Simulation summary

anisotropic Eliashberg theory in r2SCAN gives LiSc₂O₃ [Immm] an anisotropic Migdal–Eliashberg critical temperature T_c calculated with r²SCAN of 1.9 K.
anisotropic Eliashberg theory in r2SCAN gives Hf₃Ti₂TaN₆ [R3m] an anisotropic Migdal–Eliashberg critical temperature T_c calculated with r²SCAN of 8.3 K.